When Nb$_{3}$SBr$_{6}$Cl (space group P3m1) is calculated with r2SCAN, the r2SCAN band gap without spin-orbit coupling is 0.96 eV.
When RhAu$_{2}$Zn$_{6}$ (space group C2/m) is calculated with r2SCAN, the nearest-neighbour spacing d(Zn–Zn) is 2.57 Å, the NN Rh–Zn separation is 2.59 Å and the NN Au–Zn separation is 2.65 Å.
We ran r2SCAN on the (100) face of double perovskite barium magnesium tungstate (a half layer of Ba termination above O) and found that its outward relaxation of surface Ba atoms relative to the slab center is -0.22 Å.
We ran OFR2 on VZnGa (space group P6$_{3}$/mmc) (at 6 GPa) and found that its DOS near E$_{F}$ (about ±0.2 eV) is 0.582 states/eV per atom, its spin polarisation near the Fermi level is 40.02 % and its maximum spin magnetic moment on a single atom is 1.066 μB.
When amorphous Ge24Si10Se41Te25 is calculated with r²SCAN+rVV10 (remark: a learned potential made the glass), the average Born effective charge of Ge is 2.17 e, the average Born effective charge of Se is -1.44 e, the average Born effective charge of Si is 2.43 e and the average Born effective charge of Te is -0.70 e.
When SrIn (space group Pmma) is calculated with r2SCAN, the V/N is 33 Å³/atom.
We ran PBEsol on Pd$_{5}$NiGe$_{4}$ (space group Pm) (-0.75% uniaxial strain parallel to [100]) and found that its DOS near E$_{F}$ (about ±0.2 eV) is 0.205 states/eV per atom, its strain-induced change in total energy is 0.225 meV/atom and its stress along the uniaxial loading direction (positive for tension) is -0.504 GPa.
When B2Sc3N4P (space group I-4m2) is calculated with PET-OMAD-S (machine-learned potential) (remark: without LO-TO splitting), the highest optical phonon frequency at Γ is 795 1/cm.
We ran r2SCAN on BaMnRuP$_{2}$ (space group I$\bar{4}$m2) and found that its enthalpy of formation is -1.0 eV per atom.
When C$_{8}$H$_{5}$NO$_{8}$U (space group C2/c) is calculated with r²SCAN+rVV10 shifted to the HSE06 gap, the refractive index n for 589 nm light polarised at 15° to the c axis is 1.64, the refractive index n$_{b}$ at 589 nm is 1.82 and the 589 nm refractive index along an indicatrix axis inclined at 31° to a is 1.86.
When BaMgTl$_{2}$Cl$_{6}$ (space group R$\bar{3}$) is calculated with r²SCAN+rVV10+SOC (remark: doubtful), the electron effective mass m* is 1.59 m₀.
We ran r²SCAN+rVV10 on Rb$_{2}$LiLuBr$_{6}$ (space group Fm$\bar{3}$m) and found that its electron effective mass for density of states calculations is 3.3 m₀, its 300 K effective density of conduction-band states N$_{C}$ is 1.5e+20 per cm³, its energy separation to the next conduction band is 0.00 eV, its effective mass (holes) is 1.5 m₀, its valence band DOS mass is 6.2 m₀ and its N$_{V}$ (300 K) is 3.8e+20 per cm³.